Formula & Space group & Method & Paramagnetic Curie–Weiss temperature [K] \\
\hline
Ni₂TiO₄ & Fd3̄m & r2SCAN+U & 14 \\